Computed values

FrAgSnCl2F4 [C2] (biaxially strained by -0.8% in the (001) plane) was studied in hybrid DFT (HSE06), where its longest distance from Cl to its first shell of neighbours equals 2.640 Å.